First-principles data

At the Boltzmann equation in PET-MAD, on a structure that the potential relaxed and DFT didn't level, CaSi$_2$P$_2$F$_2$ (space group P3m1) (temperature: 300) shows an average κ$_L$ at 300 K (MLIP, BTE) of 11.66 W m⁻¹ K⁻¹, a lattice thermal conductivity along the most conductive direction at 300 K from the Boltzmann transport equation with a machine-learned potential of 17.00 W m⁻¹ K⁻¹, a lattice thermal conductivity along the least conductive direction at 300 K (BTE, machine-learned potential) of 0.98 W m⁻¹ K⁻¹, a lattice thermal conductivity anisotropy ratio κ$_{max}$/κ$_{min}$ at 300 K (BTE, machine-learned potential) of 17.41, a MLIP-BTE average κ$_{lat}$ at 300 K with no isotope scattering of 11.84 W m⁻¹ K⁻¹ and a phonon ⟨Γ/ω⟩ at 300 K (MLIP, BTE) of 5.1 %. According to Boltzmann equation in PET-MAD, on a structure that the potential relaxed and DFT didn't, RbLiPtF$_6$ (space group P-31c) (temperature: 300) has an average κ$_L$ at 300 K (MLIP, BTE) of 1.12 W m⁻¹ K⁻¹, a lattice thermal conductivity along the most conductive direction at 300 K from the Boltzmann transport equation with a machine-learned potential of 1.26 W m⁻¹ K⁻¹, a lattice thermal conductivity along the least conductive direction at 300 K (BTE, machine-learned potential) of 0.83 W m⁻¹ K⁻¹, a lattice thermal conductivity anisotropy ratio κ$_{max}$/κ$_{min}$ at 300 K (BTE, machine-learned potential) of 1.52, a MLIP-BTE average κ$_{lat}$ at 300 K with no isotope scattering of 1.12 W m⁻¹ K⁻¹ and a phonon ⟨Γ/ω⟩ at 300 K (MLIP, BTE) of 6.9 %. At the Boltzmann equation in PET-MAD, on a structure that the potential relaxed and DFT didn't level, RhBO$_3$ (space group R-3c) (temperature: 300) shows an average κ$_L$ at 300 K (MLIP, BTE) of 52.23 W m⁻¹ K⁻¹, a lattice thermal conductivity along the most conductive direction at 300 K from the Boltzmann transport equation with a machine-learned potential of 54.62 W m⁻¹ K⁻¹, a lattice thermal conductivity along the least conductive direction at 300 K (BTE, machine-learned potential) of 47.44 W m⁻¹ K⁻¹, a lattice thermal conductivity anisotropy ratio κ$_{max}$/κ$_{min}$ at 300 K (BTE, machine-learned potential) of 1.15, a MLIP-BTE average κ$_{lat}$ at 300 K with no isotope scattering of 52.43 W m⁻¹ K⁻¹ and a phonon ⟨Γ/ω⟩ at 300 K (MLIP, BTE) of 0.6 %. At the Boltzmann equation in PET-OMAD, on a structure that the potential relaxed and DFT didn't level, CsNbMoN$_4$ (space group P31c) (temperature: 300) shows an average κ$_L$ at 300 K (MLIP, BTE) of 1.98 W m⁻¹ K⁻¹, a lattice thermal conductivity along the most conductive direction at 300 K from the Boltzmann transport equation with a machine-learned potential of 2.82 W m⁻¹ K⁻¹, a lattice thermal conductivity along the least conductive direction at 300 K (BTE, machine-learned potential) of 1.56 W m⁻¹ K⁻¹, a lattice thermal conductivity anisotropy ratio κ$_{max}$/κ$_{min}$ at 300 K (BTE, machine-learned potential) of 1.81, a MLIP-BTE average κ$_{lat}$ at 300 K with no isotope scattering of 1.98 W m⁻¹ K⁻¹ and a phonon ⟨Γ/ω⟩ at 300 K (MLIP, BTE) of 5.1 %.